Computed values

Q: What does PET-OMAD-S (machine-learned potential) give for PbSnSTe (Pmm2, orthorhombic)?
A: The cell volume (4 atoms) is 116.8 Å³.

Task: estimate the MACE-MPA-0 (machine-learned potential) result for Rh2NiInB (P4/mmm).
Answer: cell volume (Z = 1) 67.14 Å³

Task: estimate the PET-MAD-S 1.6 (machine-learned potential) result for In3GaSb4 (P4/mmm, tetragonal).
Answer: cell volume 216.1 Å³ and number of formula units Z 1

Task: estimate the DFT (PBEsol) result for Pb4SSeTe2 (P-1, triclinic).
Answer: cell volume (8 atoms) 240.5 Å³